{"formula": "rock-salt barium sulfide", "sg": "No. 225", "xc": "PBE+D3", "volume of the conventional unit cell [Å³]": 262.7, "number of formula units Z": 4}
{"formula": "SrPt₄P₆", "sg": "No. 15", "xc": "DFT-r2SCAN", "volume of the conventional unit cell (44 atoms) [Å³]": 764.7}
{"formula": "Zr₆NiSn₂", "sg": "No. 189", "xc": "DFT-r2SCAN", "volume of the conventional unit cell [Å³]": 193.7, "number of formula units Z": 1, "volume per atom [Å³]": 21.52}
{"formula": "AuAl2S3I", "sg": "Cm", "xc": "DFT-HSE06", "volume of the conventional unit cell [Å³]": 340.1, "number of atoms in the cell": 14, "volume per atom [Å³]": 24.29}
{"formula": "Sr₇Ga₄Al₆Ge₃₆", "sg": "No. 195", "xc": "DFT-r2SCAN", "volume of the conventional unit cell [Å³]": 1231, "number of formula units Z": 1}
{"formula": "VRu₃", "sg": "No. 221", "xc": "DFT-r2SCAN", "volume of the conventional unit cell (Z = 1) [Å³]": 53.80}
{"formula": "SnPb₂Ge₃", "sg": "No. 119", "xc": "WC", "volume of the conventional unit cell [Å³]": 375.2, "number of atoms in the cell": 12, "volume per atom [Å³]": 31.27}
{"formula": "mercury selenide", "sg": "No. 36", "xc": "MACE-MPA-0 (machine-learned potential)", "volume of the conventional unit cell (8 atoms) [Å³]": 248.6}
{"formula": "In₆NP₂As₃", "sg": "No. 156", "xc": "DFT-PBEsol", "volume of the conventional unit cell [Å³]": 300.0, "number of formula units Z": 1}
{"formula": "NbNiP₂", "sg": "No. 194", "xc": "DFT-r2SCAN", "volume of the conventional unit cell [Å³]": 112.2, "number of formula units Z": 2, "volume per atom [Å³]": 14.03}
{"formula": "LuZn3P3", "sg": "P63/mmc", "xc": "DFT-r2SCAN", "volume of the conventional unit cell (Z = 2) [Å³]": 265.2}
{"formula": "Ca₈Pd₃Au", "sg": "No. 89", "xc": "DFT (LDA)", "volume of the conventional unit cell (Z = 1) [Å³]": 304.5}
{"formula": "Li₂HgSiSe₄", "sg": "No. 82", "xc": "OFR2", "volume of the conventional unit cell [Å³]": 381.5, "number of atoms in the cell": 16}
{"formula": "Li₄CuAsBrCl", "sg": "No. 44", "xc": "PET-OMat-S (machine-learned potential)", "volume of the conventional unit cell (16 atoms) [Å³]": 360.8, "volume per atom [Å³]": 22.55}
{"formula": "Ti3Co2NiSi3", "sg": "Cm", "xc": "DFT-PBEsol", "volume of the conventional unit cell (18 atoms) [Å³]": 254.7, "volume per atom [Å³]": 14.15}
{"formula": "zinc-blende SiSn", "xc": "DFT (LDA)", "volume of the conventional unit cell [Å³]": 207.1, "number of atoms in the cell": 8}